Calculated properties

Q: What does MACE-MPA-0 (machine-learned potential) give for AlCa3O (Pm-3m)?
A: The unit cell volume (5 atoms) is 114.8 Å³ and the volume per atom is 22.97 Å³.

Task: estimate the DFT-PBE result for ZrSiS (P4/nmm).
Answer: unit-cell volume 102.9 Å³ and number of atoms in the cell 6